r²SCAN predicts that Pd5Pt6Ag (Immm) has a P(EF) of -7 %.
r²SCAN predicts that La3MgAg2 (P4/mmm) has a P(EF) of -11 %.